Within PET-OMAD-S+D3(BJ) (machine-learned potential), BiSbSe<sub>3</sub> (No. 12) is found to have a unit cell volume (Z = 4) of 495.4 Å³.

Ni4BP (P4/mmm) was studied in PBEsol, where its unit cell volume (6 atoms) equals 62.48 Å³.

Within PBE, CoZnSi<sub>2</sub>As<sub>2</sub> (No. 160) is found to have a cell volume (hexagonal axes) of 301.1 Å³ and a number of atoms in the cell of 18.

AuCuBr<sub>2</sub> (No. 156) was studied in WC, where its volume of the unit cell (4 atoms) equals 100.2 Å³ and its volume per atom equals 25.06 Å³.

Within PBEsol, Ru<sub>3</sub>Pt<sub>2</sub>Ni (No. 156) is found to have a unit cell volume (Z = 1) of 81.16 Å³.

ordered Ba<sub>0.75</sub>Ca<sub>0.25</sub> (No. 221) was studied in r²SCAN, where its cell volume (4 atoms) equals 242.7 Å³.

Ba<sub>2</sub>Cd<sub>3</sub>AuGe<sub>4</sub> (No. 21) was studied in PBEsol, where its unit cell volume (20 atoms) equals 469.5 Å³ and its volume per atom equals 23.48 Å³.

La<sub>6</sub>Sb<sub>2</sub>AsTe<sub>3</sub> (No. 12) was studied in r²SCAN, where its volume of the unit cell (Z = 2) equals 810.1 Å³.

Within OFR2, Sn<sub>2</sub>CuIn (No. 123) is found to have a unit cell volume of 88.30 Å³ and a number of formula units Z of 1.

Within EAM (force field), AgPt (No. 123) is found to have a unit cell volume (Z = 1) of 30.63 Å³.

ordered GaP<sub>0.2</sub>As<sub>0.6</sub>Sb<sub>0.2</sub> (No. 160) was studied in GFN1-xTB (tight binding), where its unit-cell volume (hexagonal axes, 30 atoms) equals 740.2 Å³.

Within r2SCAN+rVV10, YAlAs<sub>2</sub> (No. 156) is found to have a volume of the unit cell of 1890 Å³ and a number of formula units Z of 20.

Within PBEsol, VNbCo<sub>6</sub> (No. 187) is found to have a volume of the unit cell of 87.84 Å³ and a number of formula units Z of 1.

neodymium hexaboride (NdB<sub>6</sub>) (No. 221) was studied in MACE-MPA-0 (machine-learned potential), where its unit cell volume equals 71.86 Å³ and its number of atoms in the cell equals 7.

Within r²SCAN, TbSb (Pm-3m) is found to have a unit cell volume (Z = 1) of 54.88 Å³.

WTiLi₂F₁₂ (R3̄m, #166) was studied in PBE+D3(BJ), where its unit cell volume (hexagonal axes) equals 763.3 Å³ and its number of formula units Z equals 3.